Task: estimate the r²SCAN + spin-orbit coupling result for Ba2O8Si3 in P2_1.
Answer: valence spin splitting 0.00 meV and conduction spin splitting 0.00 meV